{"formula": "Ruddlesden-Popper Sr2HfO4", "sg": "#139", "xc": "PBE", "cell volume V (Z = 2) [Å³]": 216.9, "volume per atom [Å³]": 15.49}
{"formula": "lithium triniobate (LiNb3O8)", "sg": "#14", "xc": "PBE", "cell volume V [Å³]": 568.8, "number of atoms in the cell": 48}
{"formula": "B2 VRu", "xc": "SevenNet-l3i5 (machine-learned potential)", "volume of the conventional unit cell [Å³]": 27.40, "number of formula units Z": 1}
{"formula": "Ba2Rh2Al", "sg": "#166", "xc": "r2SCAN", "unit cell volume (hexagonal axes) [Å³]": 490.2, "number of atoms in the cell": 15}
{"formula": "SrYZn2Ga2", "sg": "#164", "xc": "r2SCAN", "unit cell volume (6 atoms) [Å³]": 134.1, "volume per atom [Å³]": 22.35}
{"formula": "thallium lead iodide (TlPbI3)", "sg": "#63", "xc": "B3LYP", "cell volume V (Z = 4) [Å³]": 935.4}
{"formula": "TaVN2", "sg": "#157", "xc": "r2SCAN", "cell volume (12 atoms) [Å³]": 124.1, "volume per atom [Å³]": 10.34}
{"formula": "Ge9Sn", "sg": "#82", "xc": "PBEsol", "unit cell volume (20 atoms) [Å³]": 480.1}
{"formula": "YLu3Cu4C4", "sg": "#121", "xc": "HSE06", "unit cell volume [Å³]": 367.8, "number of atoms in the cell": 24}
{"formula": "RbAuS2", "sg": "#127", "xc": "r2SCAN", "unit cell volume [Å³]": 214.5, "number of atoms in the cell": 8}
{"formula": "GaAlSb2", "sg": "#115", "xc": "LAK", "cell volume V [Å³]": 122.8, "number of atoms in the cell": 4, "volume per atom [Å³]": 30.70}
{"formula": "RhSi", "sg": "Pnma", "xc": "r2SCAN", "volume of the unit cell (8 atoms) [Å³]": 109.3}
{"formula": "LiScNiSi", "sg": "#216", "xc": "WC", "unit cell volume [Å³]": 208.7, "number of atoms in the cell": 16, "volume per atom [Å³]": 13.04}
{"formula": "vanadium antimonate (VSbO4)", "sg": "#11", "xc": "r2SCAN+rVV10", "cell volume (12 atoms) [Å³]": 182.8, "volume per atom [Å³]": 15.23}
{"formula": "CsNiPO4", "sg": "#33", "xc": "r2SCAN+U", "unit cell volume (28 atoms) [Å³]": 457.2, "volume per atom [Å³]": 16.33}
{"formula": "La8IrCu2", "sg": "#12", "xc": "r2SCAN", "cell volume [Å³]": 710.2, "number of atoms in the cell": 22}